Calculated properties

At the r2SCAN meta-GGA level, ZrTiFe2H2 (Amm2) (remark: doubtful; another spin order may be lower) shows a total spin moment of 2.26 μB per formula unit.
According to r2SCAN meta-GGA, cubic Ba2LuRhO6 (No. 225) has a total spin moment of 2.0 μB per formula unit.
According to PBEsol+SOC, trigonal Rb2PuCl6 (No. 164) (remark: another spin order may be lower) has a total spin moment of 3.66 μB per formula unit.
According to DFT (PBE), tetragonal dysprosium oxide telluride (No. 139) (remark: 4f moments left out) has a total spin moment of 0.00 μB per formula unit.
According to r2SCAN meta-GGA, monoclinic NbTi2VO8 (No. 8) (remark: another spin order may be lower) has a total spin moment of 2.00 μB per formula unit.
At the r²SCAN+rVV10 level, rhombohedral AgSc2PTe2 (No. 160) shows a total spin moment of 0.00 μB per formula unit.
According to r2SCAN meta-GGA, hexagonal Zr3N (No. 182) has a total spin moment of 0.00 μB per formula unit.
At the r2SCAN meta-GGA level, triclinic Ag2ScRuO5 (No. 1) shows a total spin moment of 0.03 μB per formula unit.
According to DFT (PBEsol), orthorhombic monostrontium ruthenate (No. 74) has a total spin moment of 1.79 μB per formula unit.
According to r2SCAN meta-GGA, tetragonal La15In4Sn (No. 123) has a total spin moment of 1.25 μB per formula unit.
According to r²SCAN+rVV10, monoclinic KAsSe2 (No. 9) has a total spin moment of 0.00 μB per formula unit.
At the r2SCAN meta-GGA level, orthorhombic WNi2Ir (No. 59) shows a total spin moment of 0.00 μB per formula unit.
At the r²SCAN+rVV10 level, monoclinic C12H9Cl5FeN3P3 (No. 11) shows a total spin moment of 0.00 μB per formula unit.
According to r2SCAN meta-GGA, tetragonal Rh2As (No. 129) has a total spin moment of 0.00 μB per formula unit.
At the r2SCAN meta-GGA level, tetragonal trimagnesium diarsenide (No. 137) shows a total spin moment of 0.00 μB per formula unit.
According to HSE06 hybrid DFT, orthorhombic PbZnO2 (No. 46) has a total spin moment of 0.00 μB per formula unit.